Computed values

Q: What does r²SCAN+rVV10 with HSE06 band edges give for nickel on the bismuth site (Ni$_{Bi}$) in Bi$_2$O$_4$Sr in C2/m (4i position, fractional coordinates 0.42, 0, 0.73) (remark: further charges may be stable)?
A: The emission FWHM at 300 K for hole capture in charge state -1 is 0.59 eV.

Task: estimate the r²SCAN+rVV10 with HSE06 band edges result for interstitial S in SrAu2S2 in I41/amd (remark: further charges may be stable).
Answer: emission FWHM at 300 K for hole capture in charge state -2 0.28 eV

Q: What does r²SCAN+rVV10 with HSE06 band edges give for a tungsten interstitial (W$_{i}$) in 3R-S$_2$W in R3m (remark: further charges may be stable)?
A: The emission FWHM at 300 K for hole capture in charge state 0 is 0.21 eV.

Q: What does r²SCAN with HSE06 band edges give for lithium on the calcium site (Li$_{Ca}$) in anhydrite II (CaO$_4$S) (remark: further charges may be stable)?
A: The PL FWHM (300 K, electron capture, initial charge 0) is 0.83 eV.

Q: What does r²SCAN+rVV10 with HSE06 band edges give for interstitial Ta in h-BN in P63/mmc?
A: The emission FWHM at 300 K for hole capture in charge state 0 is 0.54 eV.

Q: What does r²SCAN with HSE06 band edges give for an oxygen monovacancy (V$_{O}$) in Ba$_2$LaO$_6$Sb in R$\bar{3}$ (remark: further charges may be stable)?
A: The PL FWHM (300 K, electron capture, initial charge +1) is 0.69 eV.

Q: What does r²SCAN with HSE06 band edges give for fluorine on the oxygen site (F$_{O}$) in As$_2$MgO$_8$Zn$_2$ in P2$_1$/c (Wyckoff position 4e at (0.28, 0.64, 0.46))?
A: The emission FWHM at 300 K for hole capture in charge state -1 is 0.73 eV.

Task: estimate the r²SCAN with HSE06 band edges result for cobalt on the magnesium site (Co$_{Mg}$) in HT-clinoenstatite MgO$_3$Si (Wyckoff position 4e at (0, 0.1, 0.25)) (remark: further charges may be stable).
Answer: PL FWHM (300 K, electron capture, initial charge +1) 0.71 eV

Task: estimate the r²SCAN with HSE06 band edges result for chromium on the antimony site (Cr$_{Sb}$) in kyawthuite (BiO$_4$Sb).
Answer: emission FWHM at 300 K for hole capture in charge state -2 0.54 eV

Task: estimate the r²SCAN with HSE06 band edges result for nitrogen on the oxygen site (N$_{O}$) in MgO$_2$Zn in R$\bar{3}$m.
Answer: PL FWHM (300 K, electron capture, initial charge 0) 0.65 eV

Task: estimate the HSE result for a titanium interstitial defect (Ti$_{i}$) in tetragonal rutile O$_2$Sn.
Answer: emission FWHM at 300 K for hole capture in charge state +3 0.68 eV

Q: What does r²SCAN with HSE06 band edges give for copper on the beryllium site (Cu$_{Be}$) in wurtzite BeO?
A: The PL FWHM (300 K, electron capture, initial charge 0) is 0.82 eV.

Task: estimate the r²SCAN with HSE06 band edges result for titanium on the niobium site (Ti$_{Nb}$) in Ca$_4$Nb$_2$O$_9$ in P2$_1$/c (Wyckoff position 4e at (0.33, 0.51, 0.16)).
Answer: PL FWHM (300 K, electron capture, initial charge 0) 0.78 eV

Task: estimate the r²SCAN with HSE06 band edges result for oxygen on the phosphorus site (O$_{P}$) in Mg$_3$P$_8$Si$_6$ in P4$_3$32 (Wyckoff position 24e at (0.11, 0.14, 0.38)).
Answer: emission FWHM at 300 K for hole capture in charge state -1 0.49 eV

Task: estimate the r²SCAN with HSE06 band edges result for praseodymium on the gallium site (Pr$_{Ga}$) in Ga$_2$GeSe in I$\bar{4}$2d.
Answer: PL FWHM (300 K, electron capture, initial charge +1) 0.30 eV

Q: What does r²SCAN with HSE06 band edges give for cobalt on the magnesium site (Co$_{Mg}$) in rock-salt MgO?
A: The emission FWHM at 300 K for hole capture in charge state -1 is 0.76 eV.

Task: estimate the r²SCAN with HSE06 band edges result for a lithium interstitial defect (Li$_{i}$) in O$_{11}$P$_2$W$_2$ in Pnma (remark: further charges may be stable).
Answer: emission FWHM at 300 K for hole capture in charge state 0 0.65 eV

Q: What does r²SCAN+rVV10 with HSE06 band edges give for Si vacancy in SiSe2 in P21/c (site 4e at 0.16 0.15 0.28) (remark: further charges may be stable)?
A: The emission FWHM at 300 K for hole capture in charge state -1 is 0.58 eV.

Q: What does r²SCAN with HSE06 band edges give for magnesium on the copper site (Mg$_{Cu}$) in chalcopyrite AlCuS$_2$?
A: The emission FWHM at 300 K for hole capture in charge state -1 is 0.46 eV.

Q: What does r²SCAN with HSE06 band edges give for lithium on the calcium site (Li$_{Ca}$) in Ca$_4$N$_4$Si in P2$_1$/c (Wyckoff position 4e at (0.35, 0.65, 0.23))?
A: The PL FWHM (300 K, electron capture, initial charge 0) is 0.46 eV.

Task: estimate the r²SCAN with HSE06 band edges result for lanthanum on the barium site (La$_{Ba}$) in double perovskite Ba$_2$MoO$_6$Zn (remark: further charges may be stable).
Answer: emission FWHM at 300 K for hole capture in charge state 0 0.61 eV

Q: What does r²SCAN with HSE06 band edges give for an oxygen monovacancy (V$_{O}$) in Ca$_5$Ge$_3$O$_{11}$ in P$\bar{1}$ (2i position, fractional coordinates 0.29, 0.99, 0.1) (remark: further charges may be stable)?
A: The PL FWHM (300 K, electron capture, initial charge +1) is 0.71 eV.

Task: estimate the HSE result for fluorine on the oxygen site (F$_{O}$) in tetragonal O$_3$PbTi in P4mm (on the 1b lattice site at 0.5, 0.5, 0.84) (remark: further charges may be stable).
Answer: emission FWHM at 300 K for hole capture in charge state 0 0.71 eV

Task: estimate the DD-RSH-CAM result for a phosphorus antisite on the aluminum site (P$_{Al}$) in AlGa$_3$P$_4$ in P$\bar{4}$3m.
Answer: emission FWHM at 300 K for hole capture in charge state +1 0.31 eV

Task: estimate the r²SCAN with HSE06 band edges result for a tellurium antisite on the aluminum site (Te$_{Al}$) in AlO$_6$ScTe in P$\bar{3}$1c (remark: further charges may be stable).
Answer: PL FWHM (300 K, electron capture, initial charge +2) 0.71 eV

Task: estimate the r²SCAN with HSE06 band edges result for Zr on La's site in Ba2LaNbO6 in C2/m (remark: further charges may be stable).
Answer: PL FWHM (300 K, electron capture, initial charge +2) 0.41 eV

Q: What does r²SCAN with HSE06 band edges give for a fluorine monovacancy (V$_{F}$) in AlBa$_3$F$_9$ in Pnma (4c lattice site at (0.36, 0.25, 0.65) in reduced coordinates)?
A: The emission FWHM at 300 K for hole capture in charge state 0 is 0.64 eV.

Task: estimate the r²SCAN with HSE06 band edges result for lanthanum on the calcium site (La$_{Ca}$) in tetragonal CaO$_4$W (remark: further charges may be stable).
Answer: emission FWHM at 300 K for hole capture in charge state 0 0.71 eV

Task: estimate the r²SCAN with HSE06 band edges result for interstitial O in GaVO4 in Cmcm (remark: further charges may be stable).
Answer: emission FWHM at 300 K for hole capture in charge state -2 0.64 eV

Task: estimate the r²SCAN with HSE06 band edges result for chlorine on the sulfur site (Cl$_{S}$) in olivine-type Ca$_2$S$_4$Si (8d: 0.17, 0.54, 0.27).
Answer: emission FWHM at 300 K for hole capture in charge state 0 0.65 eV

Q: What does r²SCAN with HSE06 band edges give for nitrogen on the oxygen site (N$_{O}$) in gahnite (Al$_2$O$_4$Zn)?
A: The PL FWHM (300 K, electron capture, initial charge 0) is 0.79 eV.

Task: estimate the r²SCAN with HSE06 band edges result for an oxygen monovacancy (V$_{O}$) in tetragonal perovskite HfO$_3$Sr (Wyckoff position 4a (0, 0, 0.25)) (remark: further charges may be stable; The perfect crystal gains by a distortion that a defect or a carrier set off in another calculation, so it is probably unstable at 0 K, and these numbers are for the undistorted form).
Answer: emission FWHM at 300 K for hole capture in charge state +1 0.62 eV